Simulation summary

* LaYIr4Si4 [P4/mmm]: DFT (r2SCAN) average net Bader charge per La atom 1.57 e, average net Bader charge per Y atom 1.80 e, average net Bader charge per Ir atom -1.56 e, average net Bader charge per Si atom 0.72 e
* Cs2KZrCl6 [Fm-3m, no. 225]: r2SCAN+rVV10 average net Bader charge per Cs atom 0.89 e, average net Bader charge per K atom 0.84 e, average net Bader charge per Zr atom 2.07 e, average net Bader charge per Cl atom -0.78 e
* filled skutterudite SrFe<sub>4</sub>As<sub>12</sub>: DFT (r2SCAN) average net Bader charge per Sr atom 1.39 e, average net Bader charge per Fe atom 0.30 e, average net Bader charge per As atom -0.22 e
* Ba<sub>11</sub>Cd<sub>6</sub>Sb<sub>12</sub> [No. 12]: r2SCAN+rVV10 average net Bader charge per Ba atom 1.30 e, average net Bader charge per Cd atom 0.14 e, average net Bader charge per Sb atom -1.26 e
* Tm<sub>2</sub>Mn<sub>3</sub>Si<sub>5</sub> [No. 128]: DFT (r2SCAN) average net Bader charge per Tm atom 1.56 e, average net Bader charge per Mn atom 0.09 e, average net Bader charge per Si atom -0.68 e
* C<sub>7</sub>H<sub>7</sub>ClCuNO [No. 14]: r2SCAN+rVV10 average net Bader charge per N atom -1.32 e, average net Bader charge per H atom 0.09 e, average net Bader charge per Cu atom 0.65 e, average net Bader charge per C atom 0.27 e, average net Bader charge per O atom -1.20 e, average net Bader charge per Cl atom -0.66 e
* C<sub>13</sub>H<sub>17</sub>Cl<sub>2</sub>N<sub>5</sub>O<sub>2</sub>Pt [No. 2]: r2SCAN+rVV10 average net Bader charge per Pt atom 0.83 e, average net Bader charge per C atom 0.29 e, average net Bader charge per O atom -1.19 e, average net Bader charge per N atom -0.87 e, average net Bader charge per H atom 0.20 e, average net Bader charge per Cl atom -0.66 e
* Y4Mg3Ru [P4/mmm]: DFT (r2SCAN) average net Bader charge per Y atom 1.14 e, average net Bader charge per Mg atom -0.72 e, average net Bader charge per Ru atom -2.40 e
* Cu2InCl6 [C2/c]: r2SCAN+U+rVV10 average net Bader charge per Cu atom 0.80 e, average net Bader charge per In atom 1.74 e, average net Bader charge per Cl atom -0.56 e
* Be<sub>2</sub>SnGeP<sub>4</sub> [No. 82]: DFT (r2SCAN) average net Bader charge per Be atom 1.60 e, average net Bader charge per Sn atom 1.02 e, average net Bader charge per Ge atom 0.75 e, average net Bader charge per P atom -1.24 e
* Ca<sub>3</sub>DySb<sub>3</sub> [No. 9]: r2SCAN+rVV10 average net Bader charge per Ca atom 1.38 e, average net Bader charge per Dy atom 1.60 e, average net Bader charge per Sb atom -1.91 e
* Pt<sub>3</sub>CuGa [No. 15]: DFT (r2SCAN) average net Bader charge per Pt atom -0.45 e, average net Bader charge per Cu atom 0.40 e, average net Bader charge per Ga atom 0.94 e
* CsTl<sub>2</sub>ZnF<sub>5</sub> [No. 140]: DFT (r2SCAN) average net Bader charge per Cs atom 0.91 e, average net Bader charge per Tl atom 0.86 e, average net Bader charge per Zn atom 1.43 e, average net Bader charge per F atom -0.81 e
* TlTe2O6 [Fd-3m]: DFT (r2SCAN) average net Bader charge per Tl atom 0.88 e, average net Bader charge per Te atom 3.23 e, average net Bader charge per O atom -1.22 e
* CdZnTeSe [I212121]: r2SCAN+rVV10 average net Bader charge per Cd atom 0.70 e, average net Bader charge per Zn atom 0.72 e, average net Bader charge per Te atom -0.60 e, average net Bader charge per Se atom -0.82 e
* Fe<sub>4</sub>ZnN [No. 15]: DFT (r2SCAN) average net Bader charge per Fe atom 0.38 e, average net Bader charge per Zn atom -0.04 e, average net Bader charge per N atom -1.49 e
* Li3CuTe2 [Ibam]: DFT (r2SCAN) average net Bader charge per Li atom 0.88 e, average net Bader charge per Cu atom 0.10 e, average net Bader charge per Te atom -1.37 e
* MnNi2Cu [P4/mmm]: DFT (r2SCAN) average net Bader charge per Mn atom 0.62 e, average net Bader charge per Ni atom -0.29 e, average net Bader charge per Cu atom -0.04 e
* TiVW6 [P4/mmm]: DFT (r2SCAN) average net Bader charge per Ti atom 1.24 e, average net Bader charge per V atom 0.85 e, average net Bader charge per W atom -0.35 e
* Ce<sub>3</sub>CCl<sub>5</sub> [No. 15]: r2SCAN+U average net Bader charge per Ce atom 1.88 e, average net Bader charge per C atom -1.83 e, average net Bader charge per Cl atom -0.76 e
* Ba<sub>3</sub>Zn [No. 63]: r2SCAN+rVV10 average net Bader charge per Ba atom 0.57 e, average net Bader charge per Zn atom -1.62 e
* Nb<sub>5</sub>Pd<sub>4</sub>P<sub>4</sub> [No. 87]: DFT (r2SCAN) average net Bader charge per Nb atom 1.10 e, average net Bader charge per Pd atom -0.36 e, average net Bader charge per P atom -1.02 e
* Ag<sub>3</sub>Mo<sub>2</sub>O<sub>8</sub> [No. 64]: DFT (r2SCAN) average net Bader charge per Ag atom 0.91 e, average net Bader charge per Mo atom 2.67 e, average net Bader charge per O atom -1.01 e
* CsRbNpO<sub>4</sub> [No. 107]: r2SCAN+U average net Bader charge per Cs atom 0.85 e, average net Bader charge per Rb atom 0.86 e, average net Bader charge per Np atom 2.81 e, average net Bader charge per O atom -1.13 e